DFT results

| Crystal | Symmetry | System | Theory | Remark | Result |
|---|---|---|---|---|---|
| CaAgSn | P-6m2, No. 187 | - | r²SCAN | - | C11 122 GPa; C12 49.2 GPa; C13 26.4 GPa; C33 61.5 GPa; C44 32.8 GPa |
| Ag4SnP10 | R3m, No. 160 | evaluated at temperature T = 300 K | r²SCAN | metallic, and in good metals electrons carry most of the heat; the lattice part leaves out scattering by electrons, so may be too high | phonon thermal conductivity (κ_ph) 2.4 W/m-K; κ_L (isotopically pure) 2.4 W/m-K; κ_lat (grain size 100 nm) 1.5 W/m-K; phonon thermal diffusivity D_ph 1.4 mm²/s; C_V per unit volume 1.79 MJ/(m³ K); anharmonic linewidth/frequency (heat-capacity-weighted, %) 1.9 |
| BaIrSn2 | Cmcm, No. 63 | - | r²SCAN | - | ρλ along the worst axis 33.6 ×10⁻¹⁶ Ω m² |
| film of monoclinic LuNbO4(010) on rhombohedral BaNiF6(10-10) | - | - | r²SCAN+rVV10 | - | ideal work of separation 0.572 J m-2; shortest nearest-neighbor distance across the interface 2.35 Å; interface dipole (ID) 0.527 eV |
| Al4P3As | R-3m | - | r²SCAN | - | frequency of the lowest Γ-point optical mode (negative values denote imaginary frequencies) 86.18 cm⁻¹ |
| Ag2ZnSiO4 | Pc, No. 7 | Re substituting for Zn, substitution level 1/4 | r²SCAN+D3(BJ)-ATM | - | total magnetic moment per cell 3 μ_B; max. atomic spin moment m_s 1.576 μ_B |
| InIrO4 | I41md, No. 109 | - | r²SCAN | - | density of states at the Fermi level 0.055 per eV per atom |
| LaPtAuSi2 | - | (100) film, about 11 Å thick (on the ordered crystal's own axes), with Zn for the outermost Au | HSE06 | - | calculated E_g 0.00 eV |
| Y3Ru2Zn4 | C2/m, No. 12 | - | r²SCAN | - | G-modulus 31.8 GPa; elastic modulus (E) 85.1 GPa; Poisson ratio 0.34; density ρ 6.97 g cm⁻³; incompressibility K 85.1 GPa; elastic anisotropy (universal index) 1.2 |
| Cs4GeCl6 | R-3c, No. 167 | - | r²SCAN+rVV10 | - | m_h (∥ ab) 6.7 mₑ; c-axis hole effective mass 20 mₑ |
| BaGe4O9 | P321 | Ge vacancy, site 6g at 0.15 0.66 0.59 | r²SCAN with HSE06 band edges | - | (−3/−4) transition level above the valence band 3.55 eV; (−3/−4) transition level below the conduction band 1.65 eV |
| CrVS3 | R-3 | - | r²SCAN | - | magnitude of C_Q(V) 4.92 MHz; highest V NQR frequency 0.943 MHz; S-site V_zz -5.38 ×10²¹ V/m²; EFG asymmetry parameter η at the S site 0.07; magnitude of C_Q(S) 9.03 MHz; highest S NQR frequency 4.52 MHz |
| In2AlAsSe3 | Cm, No. 8 | hole-type charge carriers | r²SCAN+SOC | The undoped crystal's own electrons and holes change the coefficient by 10 μV/K or more up to 10¹⁸ per cm³ at 900 K, and the second set's often at heavier doping and lower temperature too. Those values hang on the gap, and on giving electrons and holes the same relaxation time. r2SCAN usually makes a gap too narrow. HSE06 gives these bands a gap of 1.36 eV | thermopower at 600 K for a doping level of 1e+18 cm⁻³ 653 uV/K; thermopower at 600 K for a doping level of 1e+19 cm⁻³ 455 uV/K; thermopower at 600 K for a doping level of 1e+20 cm⁻³ 257 uV/K; thermopower at 600 K for a doping level of 1e+21 cm⁻³ 72 uV/K |
| KRuBi2O6 | R3 | -3.6% biaxial strain in the (0001) plane, other dimensions held | LDA | - | calculated E_g 0.00 eV |
| RhPCl2 | P3m1, No. 156 | - | optB86b-vdW | - | calculated minimum direct band gap 2.162 eV |
| SnGeSi2O8 | Pm, No. 6 | - | r²SCAN | - | lattice constant a 4.355 Å; cell parameter along the b axis 2.863 Å; c-axis lattice parameter 8.863 Å; conventional-cell β 90.11 degrees |